Q: What does r2SCAN meta-GGA give for ordered Sn0.25Si0.75 (Pmmn, no. 59)?
A: The lowest optical phonon at the zone centre (negative if imaginary) is 75.07 cm⁻¹.

Task: estimate the MACE-MPA-0 (machine-learned potential) result for Ag3VS3Se (R3m, no. 160).
Answer: lowest optical phonon at the zone centre (negative if imaginary) 14.74 cm⁻¹

Q: What does SevenNet-l3i5 (machine-learned potential) give for NaRhF6 (R-3, no. 148)?
A: The lowest optical phonon at the zone centre (negative if imaginary) is 71.86 cm⁻¹.

Q: What does PET-MAD-S 1.6 (machine-learned potential) give for NaAlAsH (P6_3mc, no. 186)?
A: The lowest optical phonon at the zone centre (negative if imaginary) is 59.81 cm⁻¹.

Q: What does rev-vdW-DF2 give for SrSn2Te3 (P-3m1, no. 164)?
A: The lowest optical phonon at the zone centre (negative if imaginary) is 29.56 cm⁻¹.

Q: What does DFT (PBEsol) give for AgPt (P4/nmm, no. 129) (using the RuPt cell parameters)?
A: The lowest optical phonon at the zone centre (negative if imaginary) is 105.0 cm⁻¹, the resistivity from phonons at 300 K (in the basal plane) is 5.981 μΩ cm, the resistivity from phonons at 300 K (along c) is 9.530 μΩ cm, the electron-phonon coupling constant λ is 0.316 and the electrons' mean free path at 300 K is 15.06 nm.

Q: What does PET-MAD-S 1.6 (machine-learned potential) give for Cs2CdGeCl6 (Fm-3m)?
A: The lowest optical phonon at the zone centre (negative if imaginary) is 38.73 cm⁻¹.

Task: estimate the HSE06 hybrid DFT result for Nb2Ru (P-3m1, no. 164).
Answer: lowest optical phonon at the zone centre (negative if imaginary) 183.7 cm⁻¹